Simulation summary

Task: estimate the DFT-r2SCAN result for VTlCl3 [No. 194].
Answer: unit cell volume (Z = 2) 249.7 Å³ and volume per atom 24.97 Å³

Task: estimate the DFT-r2SCAN result for AlGa2AsN2 [No. 20].
Answer: unit cell volume 342.7 Å³, number of formula units Z 4 and volume per atom 14.28 Å³

Task: estimate the DFT-PBEsol result for Al5GaP5As [No. 156].
Answer: unit cell volume (12 atoms) 249.7 Å³

Q: What does DFT-PBEsol give for VNaSi2O6 pyroxene?
A: The unit cell volume is 425.2 Å³ and the number of atoms in the cell is 40.

Task: estimate the DFT-HSE06 result for Sr5N2Se2 [No. 12].
Answer: unit cell volume 474.6 Å³ and number of formula units Z 2

Task: estimate the DFT-PBEsol result for Ga2In3P2As3 [No. 8].
Answer: unit cell volume 498.0 Å³ and number of formula units Z 2

Task: estimate the DFT-PBE result for HfS2O6 [No. 205].
Answer: unit cell volume (36 atoms) 599.7 Å³

Task: estimate the SCAN+rVV10 result for C10H16N2O3Te4 [No. 15].
Answer: unit cell volume (140 atoms) 1757 Å³